Simulation summary

SnAg2BaSe2S2 (C2) by r2SCAN+rVV10 => band-gap shift per unit pressure -59.9 meV/GPa, theoretical dE_g/d ln V 2.13 eV, theoretical direct band gap deformation potential ∂Eg,dir/∂ln V 1.91 eV, K 35.5 GPa
In3AlN4 (Cm) by r²SCAN => band-gap shift per unit pressure 20.9 meV/GPa, theoretical dE_g/d ln V -3.21 eV, theoretical direct band gap deformation potential ∂Eg,dir/∂ln V -3.21 eV, K 154 GPa [observed: In0.75Al0.25N (alloy, P63mc): pressure slope of the gap = 35 meV/GPa (approximate value)]
AlNa3Se3 (P2_1/c) by r2SCAN+rVV10 => band-gap shift per unit pressure 135 meV/GPa, theoretical dE_g/d ln V -3.46 eV, theoretical direct band gap deformation potential ∂Eg,dir/∂ln V -4.05 eV, K 25.7 GPa
Sn4Zn3BaO12 (Im-3) by r²SCAN => band-gap shift per unit pressure 40.7 meV/GPa, theoretical dE_g/d ln V -7.68 eV, theoretical direct band gap deformation potential ∂Eg,dir/∂ln V -7.61 eV, K 189 GPa
Al2Ba3Sb4 (Pnma) by r2SCAN+rVV10 => band-gap shift per unit pressure -28.4 meV/GPa, theoretical dE_g/d ln V 0.92 eV, theoretical direct band gap deformation potential ∂Eg,dir/∂ln V 1.10 eV, K 32.5 GPa
C10H16Ag2I4N4 (P-1) by r2SCAN+rVV10 => band-gap shift per unit pressure 28.0 meV/GPa, theoretical dE_g/d ln V -0.37 eV, theoretical direct band gap deformation potential ∂Eg,dir/∂ln V -0.25 eV, K 13.3 GPa
C18H26Lu2N2O20 (P-1) by r2SCAN+rVV10 => band-gap shift per unit pressure -71.1 meV/GPa, theoretical dE_g/d ln V 0.86 eV, theoretical direct band gap deformation potential ∂Eg,dir/∂ln V 0.76 eV, K 12.1 GPa
InGa7Sb8 (F-43m) by r2SCAN+rVV10 => band-gap shift per unit pressure 113 meV/GPa, theoretical dE_g/d ln V -6.14 eV, K 54.2 GPa